Calculated properties

According to r2SCAN meta-GGA, Mo2GeCAs (space group R3m, no. 160) has a net magnetic moment of 0.00 μB per formula unit.